With r2SCAN meta-GGA, we obtain for LuScPtB3C3Bi in R3 a unit cell volume (hexagonal axes) of 440.7 Å³ and a number of atoms in the cell of 30.